CaPt2Ge3 (space group C2/m) by r2SCAN meta-GGA => 5d orbital population per Pt atom (occupied states) 9.0, normalized first moment of the occupied Pt 5d projected density of states about EF -3.98 eV, 4s orbital population per Ge atom (occupied states) 1.5, normalized first moment of the occupied Ge 4s projected density of states about EF -8.83 eV, 4p orbital population per Ge atom (occupied states) 2.8, normalized first moment of the occupied Ge 4p projected density of states about EF -4.02 eV
Sr2LaPaN4 (space group P2/m, No. 10) by r2SCAN shifted to the HSE06 gap => theoretical excess of the optical onset over the energy gap 0.31 eV, absorption threshold for vertical transitions at α = 10 μm⁻¹ 2.65 eV, direct contribution to the absorption coefficient at 589 nm 1.7 per μm, photovoltaic efficiency limit of a 0.5 μm film from direct optical transitions 18.8 %
TiSb (space group P63/mmc, No. 194) by r2SCAN meta-GGA => real part of the dielectric function at 633 nm 8.5, imaginary dielectric function ε2(633 nm) 16
SrAlSbO5 (space group C2/c) by r2SCAN meta-GGA => elastic modulus c46 28.7 GPa